Simulation summary

Formula & Space group & System & Theory & Remark & Result \\
\hline
Al$_{4}$P$_{3}$As & R3m, no. 160 & lattice parameters set to Ga$_{4}$P$_{3}$As values & HSE06 hybrid DFT & - & calculated energy gap 2.0 eV \\
In$_{7}$P$_{4}$Sb$_{3}$ & P1, no. 1 & neutral P vacancy (VP) (site 3 of 4), 28-atom cell, chemical potentials of the pure elements & PET-MAD-S 1.6 (machine-learned potential) & - & E$_{form}$ 2.4 eV \\
Au$_{2}$SrGeS$_{4}$ & I222, no. 23 & - & r2SCAN and r2SCAN+rVV10 & signs depend on the cell's orientation & ionic part of the EO coefficient r$_{41}$ 2.67 pm/V; ionic part of the EO coefficient r$_{52}$ 0.21 pm/V; ionic part of the EO coefficient r$_{63}$ -0.33 pm/V \\
SnCu$_{5}$ & R32, no. 155 & - & r2SCAN+SOC & - & volume per atom 13 Å³ per atom \\
MgTe$_{2}$O$_{5}$ & Pbcn, no. 60 & F atom occupying an O lattice site (FO), 8d (0.19, 0.21, 0.18), at the defect's most favourable chemical potentials & r2SCAN with HSE06 band edges & - & formation energy for E$_{F}$ in the middle of the band gap 1.22 eV \\
AuFr$_{5}$O$_{2}$Te & P4/mmm, no. 123 & - & r2SCAN+rVV10 shifted to the HSE06 gap & - & calculated absorption onset relative to the band gap 1.07 eV; direct absorption onset at α = 10 μm⁻¹ 3.33 eV; 589 nm absorption coefficient due to k-conserving transitions 0.023 per μm; ideal solar conversion efficiency of a 0.5 micron thick PV cell without phonon-assisted absorption 6.0 % \\
MgCr2(PO4)2 & P-1 & - & r2SCAN+U & - & Cr 3d orbital occupancy per atom 4.4; centre of gravity of the occupied Cr 3d states with respect to the top of the valence band -2.01 eV; P 3p orbital occupancy per atom 1.1; centre of gravity of the occupied P 3p states with respect to the top of the valence band -7.77 eV; O 2p orbital occupancy per atom 5.1; centre of gravity of the occupied O 2p states with respect to the top of the valence band -5.62 eV \\
NiSeO$_{2}$ & Pm, no. 6 & - & r2SCAN+U & - & C$_{46}$ 6.5 GPa \\
SnPdSe$_{4}$ & C2/m, no. 12 & - & r2SCAN+rVV10 & - & E$_{f}$ -0.4 eV atom⁻¹ \\
Zr$_{3}$Hf$_{2}$ScN$_{6}$ & C2/m, no. 12 & (10$\bar{1}$) face, outermost layer Zr3Hf2ScN6, subsurface Zr3Hf2ScN6 & r2SCAN meta-GGA & - & surface energy per unit area 1.6 J m⁻² \\
layered perovskite Ti$_{3}$La$_{2}$Li$_{2}$O$_{10}$ & - & (101) face, outermost layer a half-occupied layer of O, subsurface La & r2SCAN meta-GGA & - & surface relaxation Δz of the outer O atoms (relative to the slab center, outward positive) -0.05 Å \\
Fe5BGe2 & I4/mcm & +3% biaxial strain in the (100) plane, other dimensions held & DFT (PBEsol) & - & calculated energy gap 0.0 eV \\
orthorhombic MgGeN$_{2}$ & Pna2$_{1}$, no. 33 & Mg 2p core level, reference: magnesium, in space group 194 & r2SCAN meta-GGA & - & core-electron binding energy (CEBE) measured from the VB top 47.85 eV; core-level shift -1.65 eV; initial-state BE shift -3.36 eV; final-state relaxation component of ΔBE 1.71 eV \\
SrYO$_{4}$B & Pnma, no. 62 & positive charge carriers (holes) & r2SCAN + spin-orbit coupling & - & S (600 K, doping 1e+18 cm⁻³) 781 μV K⁻¹; S (600 K, doping 1e+19 cm⁻³) 582 μV K⁻¹; S (600 K, doping 1e+20 cm⁻³) 384 μV K⁻¹; S (600 K, doping 1e+21 cm⁻³) 187 μV K⁻¹ \\
Hg$_{2}$AgBS$_{4}$ & Pmn2$_{1}$, no. 31 & antisite S on the B sublattice (SB) & r2SCAN with HSE06 band edges & further charges may be stable & ZPL energy for hole capture by the 0 charge state 0.91 eV; relaxation energy for hole capture in charge state 0 0.42 eV; mean phonon energy E$_{ph}$ for capture of a hole by the 0 charge state 19 meV; classical energy barrier for hole capture by multiphonon emission at charge 0 0.14 eV; photoluminescence peak energy for radiative recombination of a valence-band hole with the defect in charge state 0 0.49 eV; free-to-bound emission linewidth at 300 K (hole capture in charge state 0) 0.36 eV \\
AuAsOS & P2$_{1}$, no. 4 & interstitial H atom (H$_{i}$) & HSE06 hybrid DFT & further charges may be stable & (-1/+1) defect level above the top of the valence band 1.68 eV; (-1/+1) defect level below the bottom of the conduction band 1.19 eV \\